Q: What does PBEsol give for Mg4Co2NiZn in R-3m?
A: The density of states within about 0.2 eV of the Fermi energy is 0.616 states/eV per atom, the spin polarization around the Fermi energy is -1.04 %, the G_VRH is 25.85 GPa, the VRH Young's modulus is 70.85 GPa, the C11 is 171.1 GPa and the C12 is 65.89 GPa.

Task: estimate the LDA result for ScTiMn4 in F-43m (spins parallel) (remark: doubtful: a missing or small moment may come from starting with too little spin, or none).
Answer: density of states within about 0.2 eV of the Fermi energy 1.518 states/eV per atom and max. atomic spin moment ms 0.001 Bohr magnetons

Task: estimate the TM result for Nb1 S5 Se1 Sn2 in P3m1, trigonal.
Answer: density of states within about 0.2 eV of the Fermi energy 0.272 states/eV per atom

Task: estimate the WC result for AgCuIn in I4mm (-3% biaxial strain in the (100) plane).
Answer: density of states within about 0.2 eV of the Fermi energy 0.258 states/eV per atom, average electron speed at the Fermi level 11.37 10⁵ m/s, total energy per atom referenced to zero strain 1.081 meV per atom and mean biaxial stress (tension positive) -0.529 GPa

Task: estimate the optB86b-vdW result for Ga3 Ge1 Se2 in Immm, orthorhombic.
Answer: density of states within about 0.2 eV of the Fermi energy 0.228 states/eV per atom

Task: estimate the LDA result for Y4PtAl3 in Pmm2.
Answer: density of states within about 0.2 eV of the Fermi energy 0.872 states/eV per atom

Q: What does vdW-DF2 give for S1 Ti1 in P6₃/mmc, hexagonal (strained +3% in shear between [112̄0] and [11̄00])?
A: The density of states within about 0.2 eV of the Fermi energy is 0.844 states/eV per atom, the average electron speed at the Fermi level is 2.333 10⁵ m/s, the total energy per atom referenced to zero strain is 1.538 meV per atom and the σ_shear is 1.228 GPa.

Task: estimate the HSE06 result for Cu7 Pd3 in C2/m, monoclinic (uniaxial [001] strain of +2.4%).
Answer: density of states within about 0.2 eV of the Fermi energy 0.214 states/eV per atom, total energy per atom referenced to zero strain 3.692 meV per atom and uniaxial tensile stress (negative in compression) 3.456 GPa

Task: estimate the rSCAN result for Al5 Ni4 Pt1 in P4/mmm, tetragonal.
Answer: density of states within about 0.2 eV of the Fermi energy 0.389 states/eV per atom

Task: estimate the PBEsol result for RbRuS2 in C2/c (at 1.5 GPa).
Answer: density of states within about 0.2 eV of the Fermi energy 0.596 states/eV per atom

Task: estimate the HSE06 result for Ti2AlC in R-3m.
Answer: density of states within about 0.2 eV of the Fermi energy 0.224 states/eV per atom and average electron speed at the Fermi level 5.972 10⁵ m/s

Task: estimate the r2SCAN result for Au1 Ga1 Hg1 Y1 in F4̄3m, cubic (lattice parameters set to MgYAuGa values).
Answer: density of states within about 0.2 eV of the Fermi energy 0.358 states/eV per atom

Q: What does HSE06 give for CaPd3B in P4mm?
A: The density of states within about 0.2 eV of the Fermi energy is 0.362 states/eV per atom.

Q: What does r2SCAN give for Cu1 Hf1 Ni2 in I4/mmm, tetragonal?
A: The density of states within about 0.2 eV of the Fermi energy is 0.378 states/eV per atom, the average electron speed at the Fermi level is 4.881 10⁵ m/s, the Drude plasma energy ħω_p averaged over directions is 4.623 eV, the Drude ħω_p (ab-plane component) is 4.442 eV, the ħω_p,c is 4.965 eV and the ⟨ρλ⟩ (orientational average) is 12.79 10⁻¹⁶ Ω m².

Task: estimate the PBEsol result for A15 Cr₃Si (-1% isotropic strain within the (111) plane).
Answer: density of states within about 0.2 eV of the Fermi energy 0.654 states/eV per atom, total energy per atom referenced to zero strain 3.664 meV per atom and mean biaxial stress (tension positive) -5.425 GPa

Q: What does HSE12s give for Au2 Ga2 Pd3 in C2/m, monoclinic?
A: The density of states within about 0.2 eV of the Fermi energy is 0.271 states/eV per atom.